compound  space group  functional  result
Rb5CmO4  Pmmn  r2SCAN+rVV10 shifted to the HSE06 gap  long-wavelength refractive index 1.73; ε∞ 3.00; index of refraction n for 589 nm light 1.77; long-wavelength refractive-index anisotropy 0.021; birefringence value (Δn) at λ = 589 nm 0.026; direct absorption onset at α = 1 μm⁻¹ 3.45 eV
SnAuYSe3  Pnma  r2SCAN+rVV10  Y 4d orbital occupancy per atom 1.8; Au 5d orbital occupancy per atom 9.5; occupied Au 5d band center relative to the valence band maximum -4.28 eV; Sn 5s orbital occupancy per atom 1.8; occupied Sn 5s band center relative to the valence band maximum -6.22 eV; Sn 5p orbital occupancy per atom 1.9
VTlAsI6  P312  r2SCAN+U+rVV10  minimum vanadium–iodine bond distance d_min 2.85 Å; minimum arsenic–iodine bond distance d_min 2.87 Å; minimum thallium–iodine bond distance d_min 3.40 Å
Mg2Ag2TeO6  C2/m  DFT-r2SCAN  electron Fröhlich coupling constant 1.42; electron-polaron binding energy Eb 90 meV; electron-polaron mass m_pol 0.68 m0; Fröhlich polaron coupling constant for holes 2.79; hole-polaron binding energy Eb 182 meV; polaronic hole mass 4.0 m0